{"formula": "Sc2Zr2C2NHF", "sg": "R3m", "xc": "r²SCAN", "unit cell volume (hexagonal axes) [Å³]": 322.6, "number of formula units Z": 3}
{"formula": "CdSiAsP", "sg": "I212121", "xc": "r²SCAN", "unit-cell volume [Å³]": 360.5, "number of formula units Z": 4, "volume per atom [Å³]": 22.53}